[rSCAN] PbGe [P63mc]: volume of the unit cell (Z = 2) = 126.9 Å³, volume per atom = 31.72 Å³
[r2SCAN meta-GGA] B1 YN: cell volume V = 117.4 Å³, number of formula units Z = 4, volume per atom = 14.68 Å³